Computed values

Calculations on Hf2Al3C4 (space group P6_3/mmc) with DFT (r2SCAN) yield an ε″ (interband, 0.5 eV) of 0.00, an ε″ (interband, 0.75 eV) of 0.00, an ε″ (interband, 1 eV) of 0.01, an ε″ (interband, 1.25 eV) of 0.08, an ε″ (interband, 1.5 eV) of 0.58 and an ε″ (interband, 2 eV) of 5.6.

Calculations on Zr2Be2Al (space group P4/mbm) with DFT (r2SCAN) yield an ε″ (interband, 0.5 eV) of 41, an ε″ (interband, 0.75 eV) of 31, an ε″ (interband, 1 eV) of 28, an ε″ (interband, 1.25 eV) of 30, an ε″ (interband, 1.5 eV) of 29 and an ε″ (interband, 2 eV) of 26.